orthorhombic La$_{2}$ZrSe$_{5}$ in #62 by r²SCAN+rVV10 shifted to the HSE06 gap => long-wavelength index of refraction 3.05, optical dielectric constant 9.33, refractive index at 589 nm 3.63, optical anisotropy Δn in the long-wavelength limit 0.138, refractive-index anisotropy at 589 nm 0.404, direct optical absorption onset E$_{onset}$ at 1 μm⁻¹ 1.85 eV
monoclinic Ca$_{2}$PaScBi$_{4}$ in #10 by r²SCAN+rVV10 shifted to the HSE06 gap => long-wavelength index of refraction 4.34, optical dielectric constant 18.8, refractive index at 589 nm 3.29, optical anisotropy Δn in the long-wavelength limit 0.523, refractive-index anisotropy at 589 nm 0.642, direct optical absorption onset E$_{onset}$ at 1 μm⁻¹ 0.67 eV
RbTlWS4 in P21/m by r²SCAN+rVV10 shifted to the HSE06 gap => long-wavelength index of refraction 2.34, optical dielectric constant 5.48, refractive index at 589 nm 2.54, optical anisotropy Δn in the long-wavelength limit 0.040, refractive-index anisotropy at 589 nm 0.067, reciprocal dispersive power 7.7
monoclinic CsCN$_{3}$O$_{6}$ in #14 by r²SCAN shifted to the HSE06 gap => long-wavelength index of refraction 1.78, optical dielectric constant 3.16, refractive index at 589 nm 1.86, optical anisotropy Δn in the long-wavelength limit 0.200, refractive-index anisotropy at 589 nm 0.234, reciprocal dispersive power 12
monoclinic RbKHfS$_{3}$ in #15 by r²SCAN+rVV10 shifted to the HSE06 gap => long-wavelength index of refraction 2.06, optical dielectric constant 4.23, refractive index at 589 nm 2.16, optical anisotropy Δn in the long-wavelength limit 0.153, refractive-index anisotropy at 589 nm 0.207, reciprocal dispersive power 13
Zr2TiNi4Sb4 in I-42m by r²SCAN shifted to the HSE06 gap => long-wavelength index of refraction 4.25, optical dielectric constant 18.1, refractive index at 589 nm 4.65, optical anisotropy Δn in the long-wavelength limit 0.044, refractive-index anisotropy at 589 nm 0.088, direct optical absorption onset E$_{onset}$ at 1 μm⁻¹ 1.30 eV
orthorhombic SrGd$_{2}$O$_{4}$ in #62 by r²SCAN shifted to the HSE06 gap => long-wavelength index of refraction 1.97, optical dielectric constant 3.89, refractive index at 589 nm 2.01, optical anisotropy Δn in the long-wavelength limit 0.039, refractive-index anisotropy at 589 nm 0.042, reciprocal dispersive power 40
orthorhombic Pb$_{2}$Sb$_{2}$S$_{5}$ in #62 by r²SCAN+rVV10 shifted to the HSE06 gap => long-wavelength index of refraction 3.49, optical dielectric constant 12.2, refractive index at 589 nm 4.56, optical anisotropy Δn in the long-wavelength limit 0.588, refractive-index anisotropy at 589 nm 1.470, direct optical absorption onset E$_{onset}$ at 1 μm⁻¹ 1.65 eV
monoclinic K$_{2}$Hg$_{3}$Br$_{8}$ in #12 by r²SCAN+rVV10 shifted to the HSE06 gap => long-wavelength index of refraction 1.89, optical dielectric constant 3.57, refractive index at 589 nm 1.96, optical anisotropy Δn in the long-wavelength limit 0.235, refractive-index anisotropy at 589 nm 0.266, reciprocal dispersive power 17
Tl2IrF6 in P-3m1 by r²SCAN shifted to the HSE06 gap => long-wavelength index of refraction 1.84, optical dielectric constant 3.37, refractive index at 589 nm 1.79, optical anisotropy Δn in the long-wavelength limit 0.029, refractive-index anisotropy at 589 nm 0.121, direct optical absorption onset E$_{onset}$ at 1 μm⁻¹ 2.05 eV
monoclinic Th(CO$_{3}$)$_{2}$ in #15 by r²SCAN shifted to the HSE06 gap => long-wavelength index of refraction 1.77, optical dielectric constant 3.13, refractive index at 589 nm 1.79, optical anisotropy Δn in the long-wavelength limit 0.144, refractive-index anisotropy at 589 nm 0.150, reciprocal dispersive power 55
monoclinic Cs$_{2}$BaSrBr$_{6}$ in #14 by r²SCAN+rVV10 shifted to the HSE06 gap => long-wavelength index of refraction 1.69, optical dielectric constant 2.84, refractive index at 589 nm 1.71, optical anisotropy Δn in the long-wavelength limit 0.007, refractive-index anisotropy at 589 nm 0.008, reciprocal dispersive power 36